{"formula": "tetragonal La2NNiPd", "sg": "P4/mmm, no. 123", "xc": "r2SCAN", "lanthanum 5d occupation number per atom": 1.9, "band center ε_5d − EF of occupied La states [eV]": -2.57, "lanthanum 4f occupation number per atom": 0.2, "band center ε_4f − EF of occupied La states [eV]": -2.34, "nickel 3d occupation number per atom": 8.6, "band center ε_3d − EF of occupied Ni states [eV]": -2.18}
{"formula": "MnZnGe", "sg": "P4/nmm", "xc": "SevenNet-0 (machine-learned potential)", "remark": "not the ground state", "cell volume per atom [Å³ per atom]": 15.1}
{"formula": "monoclinic MoTa6", "sg": "C2/m, no. 12", "xc": "r2SCAN", "mean atoms-in-molecules (AIM) charge on Ta [e]": 0.11, "mean atoms-in-molecules (AIM) charge on Mo [e]": -0.64}
{"formula": "Cr2Ir3B5", "sg": "Imm2", "xc": "r2SCAN", "remark": "metallic, and in good metals electrons carry most of the heat", "Pugh's ratio B/G": 1.62, "longitudinal wave speed cL [km s⁻¹]": 6.30, "vt [km s⁻¹]": 3.67, "Debye velocity [km s⁻¹]": 4.07, "θD [K]": 563, "minimum lattice thermal conductivity [W/mK]": 1.6}
{"formula": "CsBeCl3", "sg": "C2/m", "xc": "r²SCAN+rVV10", "theoretical direct gap Eg^dir [eV]": 6.74}
{"formula": "ε-indium sulphide", "case": "bands: hse06, direction: fastest, kelvin: 300, field: 100, length: 50", "xc": "ensemble Monte Carlo (on r²SCAN's valleys corrected by HSE06)", "peak electron drift velocity [10⁷ cm/s]": 2.31, "applied field needed to bring electrons to 90% of their highest drift velocity [kV/cm]": 31, "average electron transit velocity for the first 50 nm traveled in a 100 kV/cm field [10⁷ cm/s]": 3.51, "electron mobility parallel to the electric field (Monte Carlo) [cm²/Vs]": 970}
{"formula": "monoclinic O4VZr", "sg": "C2/m, no. 12", "xc": "r²SCAN+U", "hole effective mass along [010] [m0]": 2.4}
{"formula": "In-Zn-O glass (cation ratio In:Zn = 87:13)", "xc": "r²SCAN+rVV10", "remark": "a learned potential made the glass", "harmonic lattice specific heat CV at 100 K [J g⁻¹ K⁻¹]": 0.171, "harmonic lattice specific heat CV at 150 K [J g⁻¹ K⁻¹]": 0.246, "harmonic lattice specific heat CV at 200 K [J g⁻¹ K⁻¹]": 0.302, "harmonic lattice specific heat CV at 250 K [J g⁻¹ K⁻¹]": 0.342, "harmonic lattice specific heat CV at 300 K [J g⁻¹ K⁻¹]": 0.370, "harmonic lattice specific heat CV at 400 K [J g⁻¹ K⁻¹]": 0.405}
{"formula": "orthorhombic ordered Ga0.2Al0.8Sb", "sg": "Imm2, no. 44", "xc": "r2SCAN", "theoretical band gap Eg [eV]": 1.27, "lab value": "Ga0.2Al0.8Sb (alloy, F-43m): band gap 1.49 eV (300 K, cast ingot, p-type 8.6e17 to 2.8e18 cm-3, optical)"}
{"formula": "CaSc3Ga4", "sg": "P4/mmm", "xc": "r2SCAN", "first-neighbor distance r(Sc–Ga) [angstrom]": 2.90, "first-neighbor distance r(Ca–Ga) [angstrom]": 3.00}
{"formula": "C15 HfZn2", "sg": "Fd-3m, no. 227", "case": "(111) surface plane, 3 Zn termination above Hf", "xc": "r2SCAN", "vacuum work function [eV]": 4.71}
{"formula": "Sc5Ge3", "sg": "P63/mcm", "xc": "r2SCAN", "electronic density of states at the Fermi level N(EF) [per eV per atom]": 0.55}
{"formula": "trigonal Bi3Mn4O12(NO3) (bismuth manganese oxynitrate)", "sg": "P312, no. 149", "xc": "r²SCAN+U+rVV10", "phonon cutoff frequency [cm⁻¹]": 1404, "maximum ωLO(Γ) [cm⁻¹]": 1384, "first moment of the normalized phonon density of states [cm⁻¹]": 410, "ΘD from the first moment of the phonon DOS [K]": 786, "largest phonon DOS gap [cm⁻¹]": 284, "phonon zero-point energy EZP [meV atom⁻¹]": 76.2}
{"formula": "trigonal GeO6PdTe", "sg": "P-31c, no. 163", "xc": "r2SCAN", "mean Pd spin moment together with the spin it induces in its surroundings [Bohr magnetons]": 1.92}
{"formula": "tetragonal ordered Zr0.5Ti1.5Cu", "sg": "P4mm, no. 99", "xc": "r2SCAN", "main component Vzz of the EFG tensor at Zr [×10²¹ V/m²]": -6.40, "EFG asymmetry parameter η at the Zr site": 0.00, "modulus of the zirconium nuclear quadrupole coupling e²Qq/h [MHz]": 27.2, "Zr NQR frequency ν_NQR (highest line) [MHz]": 8.17}
{"formula": "monoclinic EuO8RbSe2", "sg": "C2/m, no. 12", "xc": "r2SCAN", "main component Vzz of the EFG tensor at Rb [×10²¹ V/m²]": -3.46, "EFG asymmetry parameter η at the Rb site": 0.15, "modulus of the rubidium nuclear quadrupole coupling e²Qq/h [MHz]": 11.2, "Rb NQR frequency ν_NQR (highest line) [MHz]": 5.60, "main component Vzz of the EFG tensor at Se [×10²¹ V/m²]": -5.60, "EFG asymmetry parameter η at the Se site": 0.27}
{"formula": "cubic Ge3K4Pb", "sg": "P-43n, no. 218", "xc": "r2SCAN", "bulk modulus K [GPa]": 15}
{"formula": "monoclinic AsO (arsenic monoxide)", "sg": "C2/c, no. 15", "case": "under an applied pressure of 3 GPa", "xc": "HSE06+D3(BJ)", "theoretical lowest direct bandgap [eV]": 2.343}
{"formula": "Y3Rh2Pd", "sg": "P4/mmm", "xc": "r2SCAN", "real part of the dielectric function at 633 nm": -5.4, "ε″(633 nm)": 9.5}
{"formula": "hexagonal CoCN2 (cobalt carbodiimide)", "sg": "P63/mmc, no. 194", "xc": "PET-MAD-S 1.6 (machine-learned potential)", "C44 [GPa]": 75.21, "ν_VRH": 0.277, "isotropic aggregate VP [km s⁻¹]": 7.845, "transverse sound velocity vt of the polycrystalline aggregate [km s⁻¹]": 4.356, "θD from elastic constants [K]": 700.1}
{"formula": "LiBiO3", "sg": "Pccn", "xc": "r²SCANh", "formation energy per atom [eV per atom]": -1.31}
{"formula": "Tl4Mn3InF12", "sg": "Im-3m", "xc": "r²SCAN+U", "main component Vzz of the EFG tensor at In [×10²¹ V/m²]": 0.00}
{"formula": "triclinic SrP2O6 (strontium metaphosphate)", "sg": "P-1, no. 2", "xc": "r²SCAN+SOC", "spin splitting of the valence band [meV]": 0.00, "coefficient α of the SOC-induced valence-band spin splitting [eV Å]": 0.00, "conduction-band spin splitting Δc [meV]": 0.00, "linear spin-splitting coefficient of the conduction band [eV Å]": 0.00}
{"formula": "monoclinic BiLa4Sb2Te", "sg": "P2/m, no. 10", "xc": "r²SCAN+rVV10", "main component Vzz of the EFG tensor at Bi [×10²¹ V/m²]": 3.35, "EFG asymmetry parameter η at the Bi site": 0.33, "modulus of the bismuth nuclear quadrupole coupling e²Qq/h [MHz]": 34.2, "Bi NQR frequency ν_NQR (highest line) [MHz]": 5.65, "main component Vzz of the EFG tensor at Te [×10²¹ V/m²]": 1.42, "EFG asymmetry parameter η at the Te site": 0.83}